Calculated properties

ordered Mg$_{0.5}$Hg$_{0.5}$Te (space group No. 31), at a pressure of 2 GPa / PET-MAD-S 1.6 (machine-learned potential) / volume: 33.0 Å³/atom
W4S6TeSe (space group Cm) / optPBE-vdW / CBM effective mass: 0.60 m_0